DFT results

TaCoSe5 (Cmcm)
functional: r2SCAN+rVV10
unit cell volume (28 atoms): 582.7 Å³
volume per atom: 20.81 Å³

Hg2Pb3S3Se2 (Imm2)
functional: r²SCAN
cell volume V: 510.3 Å³
number of formula units Z: 2
volume per atom: 25.51 Å³

EuMoN3 (Pm-3m)
functional: PBE
conventional cell volume: 63.10 Å³
number of atoms in the cell: 5

DyTiSi (No. 129)
functional: r²SCAN
unit cell volume (6 atoms): 123.1 Å³
volume per atom: 20.52 Å³

CeB2 (No. 191)
functional: PBE
cell volume V: 36.99 Å³
number of formula units Z: 1
volume per atom: 12.33 Å³

Cu14Ni2Te15 (No. 6)
functional: r²SCAN
unit cell volume: 754.5 Å³
number of formula units Z: 1

La6Ir2Te3Se (C2/m)
functional: r2SCAN+rVV10
unit cell volume: 736.8 Å³
number of atoms in the cell: 24
volume per atom: 30.70 Å³

GeYSbS4 (No. 119)
functional: LDA
volume of the conventional unit cell: 308.3 Å³
number of atoms in the cell: 14

Co5Ag2Cu (No. 156)
functional: PBEsol
cell volume V (Z = 1): 98.15 Å³

α-tin monoxide (No. 129)
functional: LDA
cell volume: 66.59 Å³
number of formula units Z: 2

YCdCu (No. 107)
functional: HSE06
conventional cell volume (6 atoms): 127.3 Å³

GeSnO4 (No. 65)
functional: PET-MAD-S 1.6 (machine-learned potential)
unit-cell volume: 128.2 Å³
number of formula units Z: 2

CsMnTiBr6 (No. 156)
functional: r2SCAN+U+rVV10
cell volume: 311.9 Å³
number of formula units Z: 1

BaAuGe3 (No. 107)
functional: HSE06
unit cell volume: 226.2 Å³
number of atoms in the cell: 10
volume per atom: 22.62 Å³

Zr6InGa (No. 123)
functional: r²SCAN
cell volume V (8 atoms): 171.0 Å³
volume per atom: 21.38 Å³

ZrTiSe4 (No. 125)
functional: MACE-MPA-0+D3(BJ) (machine-learned potential)
unit-cell volume (12 atoms): 267.0 Å³

Zn6SSe5 (Cm)
functional: PET-OMAD-S+D3(BJ) (machine-learned potential)
unit cell volume: 507.2 Å³
number of formula units Z: 2
volume per atom: 21.13 Å³

zinc-blende cadmium telluride
functional: PBE
unit cell volume (8 atoms): 290.0 Å³

In3Pt2 (C2/m)
functional: r²SCAN
unit cell volume: 201.2 Å³
number of atoms in the cell: 10

TaWMo2Si8 (No. 35)
functional: PBE+rVV10L
volume of the conventional unit cell (24 atoms): 331.4 Å³

TaN (P63mc)
functional: PBEsol
cell volume V: 51.10 Å³
number of atoms in the cell: 4
volume per atom: 12.77 Å³

Ti3Cu2P4 (No. 164)
functional: r²SCAN
volume of the conventional unit cell (9 atoms): 135.2 Å³
volume per atom: 15.02 Å³

IrNiGaBi (No. 31)
functional: PET-OMat-S (machine-learned potential)
unit-cell volume: 146.5 Å³
number of atoms in the cell: 8

RbNaBe2F6 (No. 15)
functional: PBEsol
volume of the conventional unit cell: 523.6 Å³
number of atoms in the cell: 40